First-principles data

Compound  Space group  Theory  Result
K2CdSnCl6  R-3, rhombohedral  HISS+SOC  unit cell volume (hexagonal axes) 887.7 Å³; number of atoms in the cell 30; volume per atom 29.59 Å³
La2Pt2Mg  C2/m  r2SCAN+SOC  unit cell volume (Z = 2) 238.5 Å³; volume per atom 23.85 Å³
PdCl2  C2/m  optB86b-vdW  unit cell volume 139.5 Å³; number of formula units Z 2
NbP  P-6m2, hexagonal  PBEsol  unit cell volume (2 atoms) 31.13 Å³; volume per atom 15.56 Å³
ordered AuGa0.5Al1.5  Pmmm, orthorhombic  PBE+D3(BJ)  unit cell volume (6 atoms) 111.7 Å³
Ta2VCo2Cu  C2/m, monoclinic  HSE06  unit cell volume 158.1 Å³; number of atoms in the cell 12
KBaP3O9·3H2O  P-1, triclinic  r2SCAN0  unit cell volume 560.7 Å³; number of atoms in the cell 46
Mn6Rh6NiGa2  Fd-3m, cubic  PBE  unit cell volume 1726 Å³; number of atoms in the cell 120
TcAl6  Cmcm  r2SCAN  unit cell volume (Z = 4) 444.9 Å³
CoFe  R-3m, rhombohedral  PBEsol  unit cell volume (hexagonal axes, Z = 3) 65.12 Å³
1T-PtSe2  -  LDA  unit cell volume 57.47 Å³; number of atoms in the cell 3; volume per atom 19.16 Å³
WMo2  Cmcm, orthorhombic  EAM (force field)  unit cell volume 189.7 Å³; number of atoms in the cell 12; volume per atom 15.81 Å³